Simulation summary

compound; space group; theory; calculated electronic band gap [eV]
Sn5SbTe4; I4/mmm; r2SCAN+rVV10; 0.00